Simulation summary

## Mg30ZnNiO32 (space group P4/mmm)
Boltzmann equation in r2SCAN+U results
remark: without scattering by spins
ratio of the largest to the smallest principal lattice thermal conductivity at room temperature in r2SCAN with a Hubbard U correction: 1.02
lowest directional κL at room temperature (r²SCAN+U): 30.68 W/m·K
κl,avg (300 K, phonon BTE, r2SCAN+U): 30.87 W/m·K